- IGZO in R3m: r2SCAN lattice thermal conductivity in its best direction at 300 K by the Boltzmann equation in r2SCAN 25.26 W/(m K), rise in the lattice thermal conductivity in r2SCAN at 300 K with one isotope of each element 2.17 %
- GaCdON in Pca21: r2SCAN lattice thermal conductivity in its best direction at 300 K by the Boltzmann equation in r2SCAN 16.88 W/(m K)
- aluminum monophosphide in P42/mnm, temperature: 300: r2SCAN+rVV10 lattice thermal conductivity in its best direction at 300 K by the Boltzmann equation in r2SCAN 67.14 W/(m K), mean lattice thermal conductivity with one isotope of each element at 300 K by the Boltzmann equation in r2SCAN 51.39 W/(m K), share of the heat-carrying phonons' scattering that is by four-phonon collisions at 300 K by the Boltzmann equation in r2SCAN 9.0 %, free path beyond which half of the heat is carried at 300 K by the Boltzmann equation in r2SCAN 143.3 nm, lattice thermal conductivity along a at 300 K by the Boltzmann equation in r2SCAN 43.51 W/(m K), lattice thermal conductivity along b at 300 K by the Boltzmann equation in r2SCAN 43.51 W/(m K) [observed: AlP (zincblende, F-43m): thermal conductivity = 90 W/(m K) (298 K)]
- In11AuRb6Cs2 in R-3c, temperature: 300: r2SCAN lattice thermal conductivity in its best direction at 300 K by the Boltzmann equation in r2SCAN 0.26 W/(m K), mean lattice thermal conductivity with one isotope of each element at 300 K by the Boltzmann equation in r2SCAN 0.26 W/(m K), share of the heat-carrying phonons' scattering that is by four-phonon collisions at 300 K by the Boltzmann equation in r2SCAN 10.5 %, free path beyond which half of the heat is carried at 300 K by the Boltzmann equation in r2SCAN 18.3 nm, lattice thermal conductivity along a at 300 K by the Boltzmann equation in r2SCAN 0.26 W/(m K), lattice thermal conductivity along b at 300 K by the Boltzmann equation in r2SCAN 0.26 W/(m K)
- Pd3GeO8 in R-3m, temperature: 300: r2SCAN lattice thermal conductivity in its best direction at 300 K by the Boltzmann equation in r2SCAN 55.52 W/(m K), mean lattice thermal conductivity with one isotope of each element at 300 K by the Boltzmann equation in r2SCAN 57.94 W/(m K), share of the heat-carrying phonons' scattering that is by four-phonon collisions at 300 K by the Boltzmann equation in r2SCAN 2.0 %, free path beyond which half of the heat is carried at 300 K by the Boltzmann equation in r2SCAN 205.7 nm, lattice thermal conductivity along a at 300 K by the Boltzmann equation in r2SCAN 53.23 W/(m K), lattice thermal conductivity along b at 300 K by the Boltzmann equation in r2SCAN 53.23 W/(m K)
- AlBN2 in I-42d, temperature: 300, grain: 20: r2SCAN lattice thermal conductivity in its best direction at 300 K by the Boltzmann equation in r2SCAN 120.13 W/(m K), mean lattice thermal conductivity with one isotope of each element at 300 K by the Boltzmann equation in r2SCAN 115.85 W/(m K), share of the heat-carrying phonons' scattering that is by four-phonon collisions at 300 K by the Boltzmann equation in r2SCAN 1.0 %, free path beyond which half of the heat is carried at 300 K by the Boltzmann equation in r2SCAN 144.0 nm, lattice thermal conductivity along a at 300 K by the Boltzmann equation in r2SCAN 120.13 W/(m K), lattice thermal conductivity along b at 300 K by the Boltzmann equation in r2SCAN 120.13 W/(m K)
- Cs3YBiSb in Pccm: r2SCAN lattice thermal conductivity in its best direction at 300 K by the Boltzmann equation in r2SCAN 0.62 W/(m K)
- Al2Ga2GeO8 in C2/m: r2SCAN lattice thermal conductivity in its best direction at 300 K by the Boltzmann equation in r2SCAN 35.21 W/(m K), rise in the lattice thermal conductivity in r2SCAN at 300 K with one isotope of each element 2.04 %
- La5BaTe8 in I-4, temperature: 300: r2SCAN+rVV10 (remark: without scattering by electrons; metallic, and in good metals electrons carry most of the heat; the lattice part leaves out scattering by electrons, so may be too high) lattice thermal conductivity in its best direction at 300 K by the Boltzmann equation in r2SCAN 1.02 W/(m K), mean lattice thermal conductivity with one isotope of each element at 300 K by the Boltzmann equation in r2SCAN 1.00 W/(m K), lattice thermal conductivity along a at 300 K by the Boltzmann equation in r2SCAN 0.98 W/(m K), lattice thermal conductivity along b at 300 K by the Boltzmann equation in r2SCAN 0.98 W/(m K), lattice thermal conductivity along c at 300 K by the Boltzmann equation in r2SCAN 1.02 W/(m K)
- GaHf2C in P63/mmc, temperature: 300: r2SCAN+rVV10 (remark: without scattering by electrons; metallic, and in good metals electrons carry most of the heat; the lattice part leaves out scattering by electrons, so may be too high) lattice thermal conductivity in its best direction at 300 K by the Boltzmann equation in r2SCAN 10.04 W/(m K), mean lattice thermal conductivity with one isotope of each element at 300 K by the Boltzmann equation in r2SCAN 9.10 W/(m K), lattice thermal conductivity along a at 300 K by the Boltzmann equation in r2SCAN 10.04 W/(m K), lattice thermal conductivity along b at 300 K by the Boltzmann equation in r2SCAN 10.04 W/(m K), lattice thermal conductivity along c at 300 K by the Boltzmann equation in r2SCAN 6.96 W/(m K)
- half-Heusler ZrPdPb in F-43m, temperature: 300: r2SCAN lattice thermal conductivity in its best direction at 300 K by the Boltzmann equation in r2SCAN 10.04 W/(m K), mean lattice thermal conductivity with one isotope of each element at 300 K by the Boltzmann equation in r2SCAN 10.24 W/(m K), share of the heat-carrying phonons' scattering that is by four-phonon collisions at 300 K by the Boltzmann equation in r2SCAN 4.3 %, free path beyond which half of the heat is carried at 300 K by the Boltzmann equation in r2SCAN 104.3 nm, lattice thermal conductivity along a at 300 K by the Boltzmann equation in r2SCAN 10.04 W/(m K), lattice thermal conductivity along b at 300 K by the Boltzmann equation in r2SCAN 10.04 W/(m K)
- ZrPd6O8 in Fm-3m, temperature: 300: r2SCAN lattice thermal conductivity in its best direction at 300 K by the Boltzmann equation in r2SCAN 18.83 W/(m K), mean lattice thermal conductivity with one isotope of each element at 300 K by the Boltzmann equation in r2SCAN 20.06 W/(m K), share of the heat-carrying phonons' scattering that is by four-phonon collisions at 300 K by the Boltzmann equation in r2SCAN 4.7 %, free path beyond which half of the heat is carried at 300 K by the Boltzmann equation in r2SCAN 139.8 nm, lattice thermal conductivity along a at 300 K by the Boltzmann equation in r2SCAN 18.83 W/(m K), lattice thermal conductivity along b at 300 K by the Boltzmann equation in r2SCAN 18.83 W/(m K)
- LiSi2N3 in Cmc21: r2SCAN lattice thermal conductivity in its best direction at 300 K by the Boltzmann equation in r2SCAN 70.00 W/(m K)
- Nb2Mg3O8 in C2/m: r2SCAN lattice thermal conductivity in its best direction at 300 K by the Boltzmann equation in r2SCAN 11.59 W/(m K), ratio of the lattice thermal conductivity to the linear expansion at 300 K in r2SCAN 1.41 MW/m
- CaAl2O4 in P21/m: r2SCAN lattice thermal conductivity in its best direction at 300 K by the Boltzmann equation in r2SCAN 21.60 W/(m K), rise in the lattice thermal conductivity in r2SCAN at 300 K with one isotope of each element 0.84 %
- ordered ZnSe0.8S0.2 in R3m: r2SCAN lattice thermal conductivity in its best direction at 300 K by the Boltzmann equation in r2SCAN 15.73 W/(m K)